[r2SCAN] trigonal Cu₄NiRh₅ (space group P3m1, #156): unit cell volume = 127.4 Å³, number of atoms in the cell = 10
[r²SCAN+U] monoclinic W₆Hf₃Si₁₀O₃₅ (space group C2, #5): conventional cell volume = 1304 Å³, number of formula units Z = 2, volume per atom = 12.07 Å³
[SOGGA] orthorhombic Sn₄SiGe₃ (space group Pmm2, #25): cell volume V (8 atoms) = 221.5 Å³
[r²SCAN+rVV10] hexagonal MoTiTe₄ (space group P-6m2, #187): volume of the unit cell = 160.3 Å³, number of formula units Z = 1
[HSE06] tetragonal Zn₃CdO₄ (space group I-42m, #121): volume of the conventional unit cell = 206.4 Å³, number of atoms in the cell = 16
[r2SCAN] monoclinic Ge₂Pb₇C₃ (space group Cm, #8): cell volume V (24 atoms) = 591.5 Å³
[PET-OMat-S (machine-learned potential)] orthorhombic PdRbCsIBr₅ (space group Imm2, #44): volume of the conventional unit cell = 661.7 Å³, number of formula units Z = 2
[r2SCAN] B2 CdYb: volume of the conventional unit cell = 52.44 Å³, number of formula units Z = 1, volume per atom = 26.22 Å³
[r2SCAN] Nb4MnRu3 (space group P4/mmm): conventional cell volume (8 atoms) = 123.2 Å³, volume per atom = 15.40 Å³
[LDA] rhombohedral BAl₃Sb₄ (space group R3m, #160): volume of the unit cell (hexagonal axes) = 624.0 Å³, number of formula units Z = 3, volume per atom = 26.00 Å³
[r2SCAN] trigonal AgTmSe₂ (space group P-3m1, #164): volume of the conventional unit cell = 93.72 Å³, number of formula units Z = 1
[r2SCAN] tetragonal AuNa₂KO₂ (space group I4mm, #107): volume of the conventional unit cell = 217.8 Å³, number of formula units Z = 2